DFT results

* Nb<sub>16</sub>CuPt in Cmmm, +1.6% equibiaxial strain in (010): HISS+SOC calculated E<sub>g</sub> 0.00 eV